## AlCo6Fe5 (Immm, no. 71)
r²SCAN results
K_0: 201 GPa

## Cr2NiAg2S6 (C2/m, no. 12)
r²SCAN results
EFG tensor eigenvalue V_zz for Cr: 1.99 ×10²¹ V/m²
asymmetry parameter of the electric field gradient at Cr: 0.19
unsigned quadrupole coupling constant (QCC) of Cr: 7.22 MHz
frequency of the uppermost Cr NQR line: 3.63 MHz

## InHg2AgSe4 (I-42m, no. 121)
HSE06 with spin–orbit coupling results
conduction-band effective mass along the lightest axis: 0.045 m_e
m_e* (heaviest direction): 0.049 m_e
m*_DOS (electrons): 0.041 m_e
CB effective density of states at 300 K: 2.1e+17 cm⁻³
hole effective mass: 0.73 m_e
smallest eigenvalue of the hole effective mass tensor: 0.62 m_e

## RbPtO6Br (P312)
GGA-PBEsol results
lowest zone-center optical phonon frequency (negative if imaginary): 66.06 cm-1

## PdIrCo (Pmmn, no. 59), recoil-free γ-ray resonance absorption by iridium-193
r²SCAN results
iridium isomer shift referenced to metallic iridium: 0.53 mm/s

## Sn2CGe (P-4m2)
DFT-LDA results
ΔH_f: 0.65 eV per atom

## TaZr4RbO2N4 (P-6m2, no. 187)
r²SCAN results
G-modulus: 106 GPa
Young's modulus E: 269 GPa

## Zn2Au4Ca2Ba3 (P-3m1, no. 164)
r²SCAN results
K_0: 36 GPa